Formula & experimental value & Method & Remark & Result \\
\hline
I-42d AgAlSe2(103) on I-42d CuGaTe2(103) & - & HSE & not checked against measurements & valence band offset ΔE$_{v}$ (positive if lower in the substrate) -1.22 eV; conduction band offset ΔE$_{c}$ (positive if lower in the substrate) -0.12 eV \\
I-42d MgSiAs$_{2}$(110) covered by I-42d AgGaSe$_{2}$(110) & - & r²SCAN+rVV10 with HSE06 band edges & not checked against measurements & valence band offset ΔE$_{v}$ (positive if lower in the substrate) -0.22 eV; conduction band offset ΔE$_{c}$ (positive if lower in the substrate) -0.59 eV \\
P-4m2 AlInP$_{2}$(001) [zincblende (100)] covered by Pnma LaYO$_{3}$(100) & - & r²SCAN+rVV10 with HSE06 band edges & - & valence band offset ΔE$_{v}$ (positive if lower in the substrate) -2.39 eV; conduction band offset ΔE$_{c}$ (positive if lower in the substrate) 1.78 eV \\
R-3m NaInSe$_{2}$(01-12) covered by P-3m1 Hf$_{2}$N$_{2}$S(0001) & - & r²SCAN+rVV10 with HSE06 band edges & - & valence band offset ΔE$_{v}$ (positive if lower in the substrate) 0.846 eV; conduction band offset ΔE$_{c}$ (positive if lower in the substrate) 0.814 eV \\
F-43m CuCl(110) covered by F-43m SiGe(110) & - & r²SCAN+rVV10 & this method missed its lab check & valence band offset ΔE$_{v}$ (positive if lower in the substrate) 0.29 eV; conduction band offset ΔE$_{c}$ (positive if lower in the substrate) 0.08 eV \\
Pnnm FeP$_{2}$(010) covered by P-3m1 MgI$_{2}$(0001) & - & r²SCAN+rVV10 with HSE06 band edges & - & valence band offset ΔE$_{v}$ (positive if lower in the substrate) -0.445 eV; conduction band offset ΔE$_{c}$ (positive if lower in the substrate) 2.08 eV \\
F-43m GaP(100) covered by P-4m2 Ga$_{2}$AsP(001) [zincblende (100)], fit 2 & - & r²SCAN+rVV10 & not checked against measurements & valence band offset ΔE$_{v}$ (positive if lower in the substrate) 0.29 eV; conduction band offset ΔE$_{c}$ (positive if lower in the substrate) -0.10 eV \\
Fd-3m Ge(110) covered by I-42d CuGaSe$_{2}$(110) & the interface of Ge with CuGaSe2: valence band offset = 0.62 eV (in size, amorphous Ge on fractured CuGaSe2, staggered gaps, photoemission) & HSE & - & valence band offset ΔE$_{v}$ (positive if lower in the substrate) -0.84 eV \\
F-43m BeS(110) covered by Fm-3m PbF$_{2}$(110) & - & r²SCAN+rVV10 with HSE06 band edges & - & valence band offset ΔE$_{v}$ (positive if lower in the substrate) -1.72 eV; conduction band offset ΔE$_{c}$ (positive if lower in the substrate) -0.373 eV \\
Pnma YF3(010) on Immm CsO(011) & - & r²SCAN+rVV10 with HSE06 band edges & - & valence band offset ΔE$_{v}$ (positive if lower in the substrate) -8.03 eV; conduction band offset ΔE$_{c}$ (positive if lower in the substrate) -0.94 eV \\
F-43m BeS(110) on F-43m CdS(110) & - & r²SCAN+rVV10 with HSE06 band edges & - & valence band offset ΔE$_{v}$ (positive if lower in the substrate) -0.0367 eV; conduction band offset ΔE$_{c}$ (positive if lower in the substrate) 1.93 eV \\
Pm-3m Ca$_{3}$BiN(100) covered by Pna2$_{1}$ ZnSiN$_{2}$(100) & - & r²SCAN+rVV10 with HSE06 band edges & - & valence band offset ΔE$_{v}$ (positive if lower in the substrate) -3.87 eV; conduction band offset ΔE$_{c}$ (positive if lower in the substrate) 0.304 eV \\
P42/mnm GeO2(110) on Imma SiB3(010) & - & r²SCAN+rVV10 with HSE06 band edges & - & valence band offset ΔE$_{v}$ (positive if lower in the substrate) -2.44 eV; conduction band offset ΔE$_{c}$ (positive if lower in the substrate) -0.880 eV \\
I-42d AgGaTe2(101) on I41/a ZrGeO4(112) & - & r²SCAN+rVV10 with HSE06 band edges & - & valence band offset ΔE$_{v}$ (positive if lower in the substrate) 3.23 eV; conduction band offset ΔE$_{c}$ (positive if lower in the substrate) -1.54 eV \\
F-43m CuI(110) covered by I-42d ZnSnAs$_{2}$(110) & - & r²SCAN+rVV10 & not checked against measurements & valence band offset ΔE$_{v}$ (positive if lower in the substrate) -0.20 eV; conduction band offset ΔE$_{c}$ (positive if lower in the substrate) -1.46 eV \\
Fm-3m Rb$_{2}$SnCl$_{6}$(111) covered by P-3m1 MgI$_{2}$(0001) & - & r²SCAN+rVV10 with HSE06 band edges & - & valence band offset ΔE$_{v}$ (positive if lower in the substrate) 1.28 eV; conduction band offset ΔE$_{c}$ (positive if lower in the substrate) 1.64 eV \\